Calculated properties

PdRhBaSi<sub>2</sub> (I-4m2) by r2SCAN => mean net atomic charge of Ba from Bader analysis 1.29 e, mean net atomic charge of Rh from Bader analysis -0.96 e, mean net atomic charge of Pd from Bader analysis -0.82 e, mean net atomic charge of Si from Bader analysis 0.24 e
TlHgIBr2 (P21/m) by r2SCAN+rVV10 => mean net atomic charge of Tl from Bader analysis 0.68 e, mean net atomic charge of Hg from Bader analysis 0.63 e, mean net atomic charge of I from Bader analysis -0.30 e, mean net atomic charge of Br from Bader analysis -0.50 e
Au<sub>3</sub>Ge<sub>2</sub> (P-1) by r2SCAN => mean net atomic charge of Au from Bader analysis -0.32 e, mean net atomic charge of Ge from Bader analysis 0.48 e
AlHf<sub>6</sub>P<sub>2</sub> (P-62m) by r2SCAN => mean net atomic charge of Hf from Bader analysis 0.89 e, mean net atomic charge of Al from Bader analysis -1.33 e, mean net atomic charge of P from Bader analysis -2.00 e
Al<sub>4</sub>Co<sub>2</sub>HfSc (Amm2) by r2SCAN => mean net atomic charge of Sc from Bader analysis 1.53 e, mean net atomic charge of Hf from Bader analysis 1.41 e, mean net atomic charge of Co from Bader analysis -3.51 e, mean net atomic charge of Al from Bader analysis 1.02 e
Ga<sub>2</sub>Rh<sub>5</sub>Ca<sub>2</sub>Ge (P4/mbm) by r2SCAN => mean net atomic charge of Ca from Bader analysis 1.34 e, mean net atomic charge of Rh from Bader analysis -0.71 e, mean net atomic charge of Ga from Bader analysis 0.29 e, mean net atomic charge of Ge from Bader analysis 0.29 e
C<sub>15</sub>H<sub>20</sub>O<sub>3</sub> (P2<sub>1</sub>) by r2SCAN+rVV10 => mean net atomic charge of C from Bader analysis 0.19 e, mean net atomic charge of H from Bader analysis 0.03 e, mean net atomic charge of O from Bader analysis -1.19 e
Sn<sub>3</sub>Pd<sub>2</sub>Sr<sub>3</sub> (Cmcm) by r2SCAN => mean net atomic charge of Sr from Bader analysis 1.34 e, mean net atomic charge of Pd from Bader analysis -1.08 e, mean net atomic charge of Sn from Bader analysis -0.63 e
OsSrNa<sub>2</sub>Cl<sub>8</sub> (P2/m) by r2SCAN+rVV10 => mean net atomic charge of Na from Bader analysis 0.89 e, mean net atomic charge of Sr from Bader analysis 1.64 e, mean net atomic charge of Os from Bader analysis 1.54 e, mean net atomic charge of Cl from Bader analysis -0.62 e
PdAg<sub>2</sub>F<sub>6</sub> (P4<sub>2</sub>/mnm) by r2SCAN => mean net atomic charge of Ag from Bader analysis 0.94 e, mean net atomic charge of Pd from Bader analysis 1.78 e, mean net atomic charge of F from Bader analysis -0.61 e
PaRa<sub>3</sub>O<sub>6</sub> (R-3) by r2SCAN => mean net atomic charge of Ra from Bader analysis 1.62 e, mean net atomic charge of Pa from Bader analysis 2.90 e, mean net atomic charge of O from Bader analysis -1.29 e
Sn<sub>2</sub>AgGeTe<sub>4</sub> (P2/m) by r2SCAN+rVV10 => mean net atomic charge of Ag from Bader analysis 0.20 e, mean net atomic charge of Sn from Bader analysis 0.70 e, mean net atomic charge of Ge from Bader analysis 0.42 e, mean net atomic charge of Te from Bader analysis -0.51 e
MnFe6Al3 (P21/m) by r2SCAN => mean net atomic charge of Mn from Bader analysis -0.05 e, mean net atomic charge of Fe from Bader analysis -0.53 e, mean net atomic charge of Al from Bader analysis 1.08 e
Au<sub>3</sub>Y<sub>2</sub>Si (Pmm2) by r2SCAN => mean net atomic charge of Y from Bader analysis 1.83 e, mean net atomic charge of Au from Bader analysis -1.17 e, mean net atomic charge of Si from Bader analysis -0.14 e
Pr<sub>3</sub>GeO<sub>9</sub>P (P2<sub>1</sub>/c) by r2SCAN => mean net atomic charge of Pr from Bader analysis 2.30 e, mean net atomic charge of Ge from Bader analysis 2.42 e, mean net atomic charge of P from Bader analysis 3.88 e, mean net atomic charge of O from Bader analysis -1.46 e
RbPSe<sub>6</sub> (Pca2<sub>1</sub>) by r2SCAN+rVV10 => mean net atomic charge of Rb from Bader analysis 0.83 e, mean net atomic charge of P from Bader analysis 0.48 e, mean net atomic charge of Se from Bader analysis -0.22 e